Computed values

SevenNet-0 (machine-learned potential) predicts that KYLuF$_{7}$ (Amm2) has a cell volume per atom of 17.0 Å³/atom.

r2SCAN+rVV10 gives Cr2S2IBr (Pmm2) a phonon cut-off frequency ν$_{max}$ of 369 1/cm, an average phonon wavenumber of 204 1/cm, a Debye temperature from the first moment of the phonon density of states of 391 K, a maximum phonon gap of 16 1/cm, a phonon zero-point energy E$_{ZP}$ of 37.9 meV/atom and a heat capacity per unit mass at constant volume and 298 K of 0.363 kJ/(kg K).

r2SCAN meta-GGA predicts that BaIr$_{12}$B$_{6}$ (R$\bar{3}$m) has an average Bader volume of Ba of 21.8 Å3, an average Bader volume of Ir of 15.7 Å3 and an average Bader volume of B of 6.6 Å3.

r2SCAN meta-GGA gives CaCuP (0001) (P6$_{3}$/mmc) (outermost layer a half layer of Ca, subsurface CuP) a work function of 2.04 eV.